DFT results

KC2N2Br [C2/m]; DFT (PBEsol); unit cell volume (Z = 2): 292.8 Å³; volume per atom: 24.40 Å³
tetragonal La3Ni2C6 [I4/mmm]; PET-MAD-S 1.6 (machine-learned potential); unit cell volume (Z = 2): 321.1 Å³
orthorhombic ZnCu [Pmma]; BLYP; unit-cell volume: 53.83 Å³; number of formula units Z: 2
Zr4ZnInC2 [Amm2]; DFT (PBEsol); conventional cell volume (16 atoms): 276.5 Å³
tetragonal EuSrO2 [P4/mmm]; PET-OMat-S (machine-learned potential); volume of the conventional unit cell: 68.22 Å³; number of atoms in the cell: 4
orthorhombic ScPtZn [Pnma]; r2SCAN meta-GGA; cell volume: 206.6 Å³; number of formula units Z: 4; volume per atom: 17.22 Å³
V3Mo3Si2 [R32]; LAK; unit-cell volume (hexagonal axes, 24 atoms): 337.3 Å³
monoclinic Zn4Sn3SiAs8 [C2]; DFT (PBEsol); unit-cell volume: 771.0 Å³; number of atoms in the cell: 32; volume per atom: 24.09 Å³
GeC [R3m]; GFN1-xTB (tight binding); cell volume (hexagonal axes, 54 atoms): 670.9 Å³
PtCu5Al2 [P-4m2]; r2SCAN meta-GGA; cell volume: 100.6 Å³; number of atoms in the cell: 8; volume per atom: 12.57 Å³
rhombohedral ScCuSe2 [R-3m]; HSE06 hybrid DFT; volume of the conventional unit cell (hexagonal axes, 12 atoms): 303.8 Å³
Hf2S [P63/mmc]; HSE06 hybrid DFT; cell volume V (Z = 2): 116.3 Å³